Simulation summary

compound & symmetry & functional & result \\
\hline
C$_4$H$_9$CaCl$_2$N$_3$O$_{11}$ & P$\bar{1}$, no. 2 & r2SCAN+rVV10 & m$_h$* at 8° from [101] 4.5 m_e; m$_h$* at 15° from [10$\bar{1}$] 17 m_e \\
La2ThSe5 & Pnma & r2SCAN+rVV10 & effective hole mass along the crystallographic c axis 0.60 m_e; effective hole mass parallel to a 0.71 m_e; b-axis hole mass m$_h$,b 0.85 m_e \\
BaCdOTe & P63mc & r2SCAN+rVV10 & m$_h$* (ab plane) 0.56 m_e; effective hole mass along the crystallographic c axis 3.6 m_e \\
K$_3$Hg(NO$_2$)$_4$(NO$_3$) & Pnma, no. 62 & r2SCAN meta-GGA & effective hole mass parallel to a 5.9 m_e; b-axis hole mass m$_h$,b 21 m_e; effective hole mass along the crystallographic c axis 32 m_e \\
C$_{14}$H$_{12}$O$_8$Zn$_2$ & I4$_1$/a, no. 88 & r2SCAN+rVV10 & m$_h$* (ab plane) 5.3 m_e; effective hole mass along the crystallographic c axis 2.9 m_e \\
C$_8$H$_7$NO$_4$S & P$\bar{1}$, no. 2 & r2SCAN+rVV10 & effective mass of holes at 6° to the b-axis 2.3 m_e; effective hole mass along a direction tilted 4° from the normal to the b–c plane 7.9 m_e; hole effective mass at 6° from the c* axis 26 m_e \\
Li$_2$LaPuO$_2$Se$_2$ & P4mm, no. 99 & r2SCAN meta-GGA & m$_h$* (ab plane) 10 m_e \\
SrGdCuSe$_2$S & Cmcm, no. 63 & r2SCAN meta-GGA & effective hole mass parallel to a 0.63 m_e; b-axis hole mass m$_h$,b 1.2 m_e; effective hole mass along the crystallographic c axis 1.9 m_e \\
K$_2$BaIrO$_5$ & Immm, no. 71 & r2SCAN meta-GGA & b-axis hole mass m$_h$,b 2.4 m_e; effective hole mass parallel to a 5.0 m_e; effective hole mass along the crystallographic c axis 47 m_e \\
ZrTi$_2$Ni$_4$Sb$_4$ & I$\bar{4}$2m, no. 121 & r2SCAN meta-GGA & m$_h$* (ab plane) 1.1 m_e; effective hole mass along the crystallographic c axis 1.5 m_e \\
sodium lanthanum titanate & R3, no. 146 & r2SCAN meta-GGA & m$_h$* (ab plane) 2.4 m_e; effective hole mass along the crystallographic c axis 3.2 m_e \\
CsPbInCl6 & P312 & r2SCAN+rVV10 & m$_h$* (ab plane) 22 m_e; effective hole mass along the crystallographic c axis 40 m_e \\
Rb$_2$Y$_2$NpSe$_6$ & C2/m, no. 12 & r2SCAN+rVV10 & b-axis hole mass m$_h$,b 2.5 m_e; effective hole mass parallel to a 6.5 m_e \\
CsBaNbSe$_4$ & P2$_1$/m, no. 11 & r2SCAN+rVV10 & b-axis hole mass m$_h$,b 0.52 m_e; effective hole mass parallel to a 2.4 m_e; hole effective mass perpendicular to the ab plane 46 m_e \\
Li$_2$CuSiO$_4$ & I$\bar{4}$2m, no. 121 & r2SCAN meta-GGA & m$_h$* (ab plane) 9.5 m_e \\
CsSnSe$_3$ & P$\bar{1}$, no. 2 & r2SCAN+rVV10 & hole effective mass at 34° from the c* axis 1.0 m_e; effective mass of holes at 31° to the b-axis 2.5 m_e; hole mass 19° off the a-axis 4.1 m_e \\
Pt(NH$_3$)$_2$(OH)$_2$Cl$_2$ & P2$_1$/m, no. 11 & r2SCAN+rVV10 & b-axis hole mass m$_h$,b 2.3 m_e; m$_h$* at 7° from [10$\bar{1}$] 2.9 m_e; m$_h$* at 9° from [101] 10 m_e \\
CaPb$_3$Br$_8$ & R$\bar{3}$m, no. 166 & r2SCAN+rVV10 & m$_h$* (ab plane) 1.5 m_e; effective hole mass along the crystallographic c axis 11 m_e \\
ErK$_{3}$La$_{2}$Se$_{6}$ & C2/m & r2SCAN+rVV10 & effective hole mass parallel to a 0.73 m_e; b-axis hole mass m$_h$,b 0.74 m_e; hole effective mass perpendicular to the ab plane 3.1 m_e \\
Cr$_2$PaIO$_8$ & Cmmm, no. 65 & r2SCAN meta-GGA & effective hole mass parallel to a 0.66 m_e; b-axis hole mass m$_h$,b 0.81 m_e; effective hole mass along the crystallographic c axis 9.9 m_e \\
Rb$_2$CdAsH & P2$_1$/m, no. 11 & r2SCAN+rVV10 & b-axis hole mass m$_h$,b 1.0 m_e; effective hole mass along the crystallographic c axis 3.7 m_e; effective mass of holes normal to the (100) plane 27 m_e \\
Ca$_{2}$F$_{8}$Ru & C2/m & r2SCAN meta-GGA & b-axis hole mass m$_h$,b 39 m_e \\
neptunium(III) chloride & Cmcm, no. 63 & r2SCAN+rVV10 & effective hole mass along the crystallographic c axis 16 m_e; effective hole mass parallel to a 35 m_e \\
K$_2$CdHfS$_4$ & P2/m, no. 10 & r2SCAN meta-GGA & b-axis hole mass m$_h$,b 0.32 m_e; hole mass 4° off the a-axis 1.1 m_e; hole effective mass at 4° from the c* axis 5.6 m_e \\
Li$_3$DyY$_2$S$_6$ & C2/m, no. 12 & r2SCAN meta-GGA & hole effective mass perpendicular to the ab plane 0.45 m_e; effective hole mass parallel to a 2.2 m_e; b-axis hole mass m$_h$,b 2.3 m_e \\
C$_{10}$H$_{17}$O$_2$PS & C2, no. 5 & r2SCAN+rVV10 & hole effective mass along [101] 6.3 m_e; b-axis hole mass m$_h$,b 13 m_e \\
manganese(II) selenate & Cmcm, no. 63 & r2SCAN+U & effective hole mass parallel to a 2.6 m_e; b-axis hole mass m$_h$,b 11 m_e; effective hole mass along the crystallographic c axis 14 m_e \\
CsAl(SeO$_4$)$_2$ & C2/m, no. 12 & r2SCAN meta-GGA & b-axis hole mass m$_h$,b 1.3 m_e; hole mass 13° off the a-axis 18 m_e \\
CaGaIO$_6$ & P$\bar{3}$1c, no. 163 & r2SCAN meta-GGA & m$_h$* (ab plane) 10 m_e; effective hole mass along the crystallographic c axis 4.8 m_e \\
PmSnSbO6 & P-31c & r2SCAN meta-GGA & m$_h$* (ab plane) 7.7 m_e; effective hole mass along the crystallographic c axis 3.7 m_e \\
platinum(IV) sulfide & R$\bar{3}$m, no. 166 & r2SCAN+rVV10 & m$_h$* (ab plane) 1.1 m_e; effective hole mass along the crystallographic c axis 3.2 m_e \\
Rb2NaNp3S8 & Pc & r2SCAN+rVV10 & effective hole mass along the crystallographic c axis 3.3 m_e; b-axis hole mass m$_h$,b 16 m_e \\